First-principles data

r2SCAN run on LaNiZn (C2/m, no. 12) finished: real part of the dielectric constant at a wavelength of 633 nm = -2.8, ε2 at 633 nm = 20
r2SCAN run on Ag (Fm-3m) finished: real part of the dielectric constant at a wavelength of 633 nm = -18, ε2 at 633 nm = 1.2
r2SCAN run on Au4Ca3Mg2 (C2/m, no. 12) finished: real part of the dielectric constant at a wavelength of 633 nm = -11, ε2 at 633 nm = 12
r2SCAN run on CaLaPdSi3 (Fmmm) finished: real part of the dielectric constant at a wavelength of 633 nm = 9.7, ε2 at 633 nm = 18
r2SCAN run on LaPt2Al2 (P4/nmm) finished: real part of the dielectric constant at a wavelength of 633 nm = -7.6, ε2 at 633 nm = 12
r2SCAN run on Ir3PdAl4 (P4/mmm) finished: real part of the dielectric constant at a wavelength of 633 nm = -2.6, ε2 at 633 nm = 11
r2SCAN run on Sc3CSb (Cmmm) finished: real part of the dielectric constant at a wavelength of 633 nm = 5.7, ε2 at 633 nm = 12
r2SCAN run on La2Pd3Sn4Ge (P-4m2) finished: real part of the dielectric constant at a wavelength of 633 nm = -3.2, ε2 at 633 nm = 18
r2SCAN run on Cu3GaPd12 (P4/mmm, no. 123) finished: real part of the dielectric constant at a wavelength of 633 nm = -13, ε2 at 633 nm = 18
r2SCAN run on Ba2Zn3 (Cmce) finished: real part of the dielectric constant at a wavelength of 633 nm = -3.8, ε2 at 633 nm = 15
r2SCAN run on Cu2In3PdSc3 (P-62m, no. 189) finished: real part of the dielectric constant at a wavelength of 633 nm = -1.3, ε2 at 633 nm = 21
r2SCAN run on CaY4Pd15 (P4/mmm) finished: real part of the dielectric constant at a wavelength of 633 nm = 12, ε2 at 633 nm = 12